| Compound | Symmetry | System | Method | Remark | Result | experiment |
|---|---|---|---|---|---|---|
| La4Ni2Zn3 | C2/m | - | r²SCAN | - | reflectance (450 nm) 58 %; reflectance (550 nm) 58 %; reflectance (633 nm) 59 %; reflectance (650 nm) 59 % | - |
| Ca(PF6)2 (calcium hexafluorophosphate) | P-4m2 | - | diffusion Monte Carlo on cohesion (with LDA's fixed nodes) | - | cohesive energy by diffusion Monte Carlo 4.38 eV per atom | - |
| Cu2CdGeTe2Se2 | Fmm2 | cadmium-site praseodymium, growth conditions giving the lowest defect formation energy | r²SCAN+rVV10 with HSE06 band edges | - | formation energy with Fermi level in mid gap 1.58 eV | - |
| Sn5TeSe4 | I4 | - | r²SCAN+rVV10 | - | electron mass (in the ab plane) 0.18 m_e; electron mass (along c) 0.24 m_e | - |
| Sm3SbO7 | Cmcm | - | PBEsol | - | density 7.44 g/cm³ | - |
| PtMn | P4/mmm | platinum-site silicon, 1 out of 16 | PBEsol+DMFT | - | largest lasting moment of a d shell in the paramagnet 3.707 μB; largest instantaneous moment of a d shell 3.846 μB | - |
| PbSe (lead selenide) | Cmcm | selenium-site vacancy, growth conditions giving the lowest defect formation energy | r²SCAN+rVV10 with HSE06 band edges | further charges may be stable | formation energy with Fermi level at valence band top (charge +2) -0.67 eV; formation energy with Fermi level at valence band top (charge +1) 0.19 eV; formation energy with Fermi level at valence band top (charge 0) 1.03 eV | - |
| La2Ni3IrSi4 | P4mm | - | r²SCAN | - | interband ε2 (0.5 eV) 85; interband ε2 (0.75 eV) 53; interband ε2 (1 eV) 34; interband ε2 (1.25 eV) 21; interband ε2 (1.5 eV) 14; interband ε2 (2 eV) 13 | - |
| amorphous 28.6B2O3·54.4SiO2·7.5Al2O3·9.5ZnO | - | - | r²SCAN+rVV10 | a learned potential made the glass | mean Born charge (Al) 2.69 e; mean Born charge (B) 2.21 e; mean Born charge (O) -1.60 e; mean Born charge (Si) 3.23 e; mean Born charge (Zn) 1.95 e | - |
| Co5Pt2 | C2/m | - | r²SCAN | - | elastic constant (C46) -3.9 GPa | - |
| B2 ScRh | Pm-3m | (110) surface, ending in ScRh over ScRh | r²SCAN | - | surface energy 1.8 J/m2 | - |
| CoPt7 | Fm-3m | - | r²SCAN | - | volume 15 Å³/atom | - |
| Ba4GaSn3 | Pmm2 | - | r²SCAN+rVV10 | - | formation energy -0.8 eV/atom | - |
| TiTa2W | Immm | - | SOGGA | - | density of states within about 0.4 eV of the Fermi level 1.173 states/eV per atom | - |
| Li2TaSbO6 | R3 | - | r²SCAN | - | hole mass (in the ab plane) 3.2 m_e; hole mass (along c) 3.5 m_e | - |
| Pd15AlSn4 | P4/mmm | - | r²SCAN | - | resistivity times mean free path along worst axis 29.0 ×10⁻¹⁶ Ω m² | - |
| Fr2LiEuBr6 | Fm-3m | - | r²SCAN+rVV10 | - | sizes of spin moments (with spin-orbit coupling, Eu) 6.23 μB | - |
| O1-NiO2 | P-3m1 | V on Ni's site | r²SCAN+rVV10 with HSE06 band edges | further charges may be stable | zero phonon line (hole capture at charge 0) 1.63 eV; relaxation energy (hole capture at charge 0) 0.12 eV; emission peak if radiative (hole capture at charge 0) 1.52 eV; emission width at 300 K (hole capture at charge 0) 0.18 eV | - |
| Ca2NiSbO6 | P-1 | - | r²SCAN+U | - | elastic constant (C44) 97.7 GPa; elastic constant (C55) 79.8 GPa; elastic constant (C66) 64.8 GPa; elastic constant (C14) 2.8 GPa; elastic constant (C15) -9.7 GPa; elastic constant (C16) -19.1 GPa | - |
| YAg4In | F-43m | - | r²SCAN | - | interband ε2 (0.5 eV) 1.1; interband ε2 (0.75 eV) 30; interband ε2 (1 eV) 73; interband ε2 (1.25 eV) 98; interband ε2 (1.5 eV) 63; interband ε2 (2 eV) 32 | - |
| (110) Mg3MoN4 surface | C2 | - | r²SCAN | may be polar | surface energy 1.6 J/m2 | - |
| TaNbGe | Pnma | - | rev-vdW-DF2 | - | density of states within about 0.4 eV of the Fermi level 0.403 states/eV per atom | - |
| C30H24CoN4O14 | P-1 | - | r²SCAN+rVV10 | - | distance to the next valence band of its spin 0.08 eV; distance to the valence top of the other spin 0.44 eV | - |
| Cs2Li14Pb3O14 | Immm | - | r²SCAN | - | electronic permittivity 3.62; ionic permittivity 7.02; refractive index 1.90; birefringence 0.073; reflectance below the gap 0.097; electronic polarisability 42.2 Å³ per formula unit | - |
| Sc4SiN3 | P63/mmc | - | r²SCAN | - | interband ε2 (0.5 eV) 27; interband ε2 (0.75 eV) 26; interband ε2 (1 eV) 25; interband ε2 (1.25 eV) 26; interband ε2 (1.5 eV) 15; interband ε2 (2 eV) 7.8 | - |
| (131) Zr6C5N surface | C2/m | - | r²SCAN | - | adsorption energy of whole NH3 in r2SCAN -0.81 eV | - |
| TlCuHfSe3 | Cmcm | - | r²SCAN | - | field gradient Vzz (Hf) 6.70 ×10²¹ V/m²; field gradient's asymmetry (Hf) 0.64; quadrupole coupling size (Hf) 546 MHz; highest NQR line (Hf) 112 MHz | - |
| BiMgVO5 | P21/c | magnesium-site chromium, growth conditions giving the lowest defect formation energy | r²SCAN with HSE06 band edges | further charges may be stable | formation energy with Fermi level at valence band top (charge +4) -3.81 eV; formation energy with Fermi level at valence band top (charge +3) -3.90 eV; formation energy with Fermi level at valence band top (charge +2) -3.52 eV; formation energy with Fermi level at valence band top (charge +1) -2.53 eV; formation energy with Fermi level at valence band top (charge 0) 1.05 eV | - |
| Ba2RhH5 | I4mm | - | r²SCAN | - | electron mass (in the ab plane) 1.3 m_e; electron mass (along c) 0.65 m_e | - |
| Rh3AgIn4 | R-3m | - | r²SCAN | - | volume 17 Å³/atom | - |
| Pb5(PO4)3Cl | P63/m | - | B3LYP | - | lattice constant a 10.262 Å; lattice constant c 7.389 Å | a = 9.977 Å (apatite) |
| ErRhPb | P-62m | - | r²SCAN | 4f moments left out | net magnetic moment 0.0 μB/atom | - |